DFT results

| Crystal | Symmetry | Case | Method | Result |
|---|---|---|---|---|
| BaSr3Sb2O | I4mm | at 600 K | r²SCAN+rVV10 | median speed (heat carriers along the best direction) 1.7 km/s; median lifetime (heat carriers along the best direction) 4.7 ps |
| samarium copper antimonide (Sm₃Cu₃Sb₄) | I4̄3d, #220 | at 300 K | DFT-r2SCAN | median speed (heat carriers) 2.3 km/s |
| As₂Se₃ | P1̄, #2 | at 300 K | r²SCAN+rVV10 | median speed (heat carriers along the best direction) 1.0 km/s; median lifetime (heat carriers along the best direction) 7.0 ps |
| Ce₃AgSiS₇ | P6₃, #173 | at 300 K | DFT-r2SCAN | median speed (heat carriers along the best direction) 1.7 km/s; median lifetime (heat carriers along the best direction) 9.4 ps |
| barium vanadium sulfide (BaVS₃) | Cc, #9 | at 300 K | DFT-r2SCAN | median speed (heat carriers along the worst direction) 1.4 km/s; median lifetime (heat carriers along the worst direction) 6.7 ps |
| lanthanum copper iron oxide (LaCu₃Fe₄O₁₂) | Im3̄, #204 | at 300 K | r²SCAN+U | median speed (heat carriers) 3.7 km/s |
| Al₂Te₂Se | Imm2, #44 | at 300 K | r²SCAN+rVV10 | median speed (heat carriers along the best direction) 1.5 km/s; median lifetime (heat carriers along the best direction) 26 ps |
| zirconium telluride (ZrTe₃) | P2₁/m, #11 | at 300 K | r²SCAN+rVV10 | median speed (heat carriers along the best direction) 1.6 km/s; median lifetime (heat carriers along the best direction) 18 ps |
| KVO₂(SO₄) | P2₁2₁2₁, #19 | at 300 K | DFT-r2SCAN | median speed (heat carriers) 2.2 km/s |
| K₂Sn₂Si₂O₇ | P3̄m1, #164 | at 300 K | DFT-r2SCAN | median speed (heat carriers along the best direction) 2.3 km/s; median lifetime (heat carriers along the best direction) 7.5 ps |
| V3S4 | P63/m | at 300 K | DFT-r2SCAN | median speed (heat carriers along the best direction) 2.5 km/s; median lifetime (heat carriers along the best direction) 13 ps |
| magnesium telluride (MgTe) | Pmmn, #59 | at 300 K | r²SCAN+rVV10 | median speed (heat carriers along the best direction) 1.3 km/s; median lifetime (heat carriers along the best direction) 14 ps |